Computed values

r2SCAN gives HfNi2Pt (P4/mmm) a mean Hf Bader volume of 11.7 Å^3, a mean Ni Bader volume of 12.3 Å^3 and a mean Pt Bader volume of 19.1 Å^3.